IrSbS (Pbca), Br on S's site, in the growth that favours it most by r2SCAN with HSE06 band edges (remark: further charges may be stable) => formation energy with Fermi level in mid gap 1.59 eV
DyPS4 (I41/acd), Y_Dy, site 8b at 0 0.25 0.12, in the growth that favours it most by r2SCAN with HSE06 band edges => formation energy with Fermi level in mid gap -0.06 eV
ZnY2S4 (Pnma), Zn_S, site 8d at 0.17 0.52 0.25, in the growth that favours it most by r2SCAN with HSE06 band edges (remark: further charges may be stable) => formation energy with Fermi level in mid gap 1.77 eV
Zn4Cu2Sr9O14 (C2/m), V_Sr, site 4i at 0.19 0 0.07, in the growth that favours it most by r2SCAN with HSE06 band edges (remark: further charges may be stable) => formation energy with Fermi level in mid gap 1.90 eV
Ga2Ag2Te3Se (C2), Ag_Ga, in the growth that favours it most by r2SCAN+rVV10 with HSE06 band edges => formation energy with Fermi level in mid gap 0.87 eV
CuBaSi2P3 (P21/m), V_Cu, in the growth that favours it most by r2SCAN with HSE06 band edges => formation energy with Fermi level in mid gap 0.44 eV
chalcopyrite CuBS2, P_S, in the growth that favours it most by r2SCAN with HSE06 band edges => formation energy with Fermi level in mid gap 0.80 eV
MgCaSrSbAs (Cmc21), C_As, in the growth that favours it most by r2SCAN+rVV10 with HSE06 band edges => formation energy with Fermi level in mid gap 2.32 eV
sulvanite-type copper vanadium telluride, Mo_V, in the growth that favours it most by r2SCAN+rVV10 with HSE06 band edges (remark: further charges may be stable) => formation energy with Fermi level in mid gap 0.25 eV
chalcopyrite GaInAs2, H_i, in the growth that favours it most by r2SCAN+rVV10 with HSE06 band edges (remark: further charges may be stable) => formation energy with Fermi level in mid gap 1.74 eV
CoAsS (Pmn21), P on S's site, in the growth that favours it most by r2SCAN with HSE06 band edges => formation energy with Fermi level in mid gap 0.06 eV
BaGeTeO6 (P-6c2), Ge on Te's site, in the growth that favours it most by r2SCAN with HSE06 band edges (remark: further charges may be stable) => formation energy with Fermi level in mid gap 2.61 eV
W2Bi2O9 (Pbcn), F_O, site 8d at 0.25 0.01 0.41, in the growth that favours it most by r2SCAN with HSE06 band edges (remark: further charges may be stable) => formation energy with Fermi level in mid gap -0.70 eV
aluminum nitride (P42/mnm), O_N, in the growth that favours it most by r2SCAN with HSE06 band edges (remark: further charges may be stable) => formation energy with Fermi level in mid gap -0.17 eV
Ti4Lu2O11 (C2/c), H_i, in the growth that favours it most by r2SCAN with HSE06 band edges (remark: further charges may be stable) => formation energy with Fermi level in mid gap -0.19 eV
cubic barium fluoride (Fm-3m), Sr_Ba, in the growth that favours it most by r2SCAN with HSE06 band edges => formation energy with Fermi level in mid gap 0.00 eV
BaP8 (P-1), V_Ba, in the growth that favours it most by r2SCAN with HSE06 band edges (remark: further charges may be stable) => formation energy with Fermi level in mid gap 1.85 eV
Li4CaB2O6 (Pnnm), Si_B, in the growth that favours it most by r2SCAN with HSE06 band edges => formation energy with Fermi level in mid gap 2.12 eV
Mg2OSe (Pmmn), V_O, in the growth that favours it most by r2SCAN with HSE06 band edges (remark: further charges may be stable) => formation energy with Fermi level in mid gap 0.92 eV
monoclinic indium monoselenide, As_Se, in the growth that favours it most by r2SCAN+rVV10 with HSE06 band edges => formation energy with Fermi level in mid gap 0.78 eV
ZnMg2S3 (Cc), N_S, site 4a at 0.38 0.24 0.62, in the growth that favours it most by r2SCAN with HSE06 band edges (remark: further charges may be stable) => formation energy with Fermi level in mid gap 1.81 eV
Cd2Mg2Te3Se (C2), Te_Se, in the growth that favours it most by r2SCAN+rVV10 with HSE06 band edges (remark: Its formation energy is below zero at every Fermi level, so either the crystal takes up this defect in bulk, or a competing phase that would limit it isn't listed) => formation energy with Fermi level in mid gap -0.25 eV
In4HgAs4Se (R3m), Li_Hg, in the growth that favours it most by r2SCAN+rVV10 with HSE06 band edges => formation energy with Fermi level in mid gap 0.97 eV
Ga2SrAs2 (P2/m), N_As, site 2n at 0.24 0.5 0.02, in the growth that favours it most by r2SCAN with HSE06 band edges => formation energy with Fermi level in mid gap 1.71 eV